Computed values

Q: What does r²SCAN, from the optical spectrum give for Mg3VO2N2 (R-3m)?
A: The Drude plasma energy ħω_p is 0.93 eV.

Q: What does r²SCAN, from the optical spectrum give for Cu1 Se2 Zn1 (P3m1, trigonal)?
A: The Drude plasma energy ħω_p is 2.71 eV.

Q: What does r²SCAN, from the optical spectrum give for Cu8 Ni4 Y1 (I4/mmm, tetragonal)?
A: The Drude plasma energy ħω_p is 3.96 eV.

Q: What does r²SCAN+rVV10, from the optical spectrum give for Bi1 La2 Te1 (R-3m, rhombohedral)?
A: The Drude plasma energy ħω_p is 3.77 eV.